Calculated properties

Cs$_{4}$MgBi$_{2}$ (space group #61), temperature: 300
functional: Boltzmann equation in r2SCAN
average phonon broadening relative to mode frequency at 300 K from the BTE with the r2SCAN functional: 9.36 %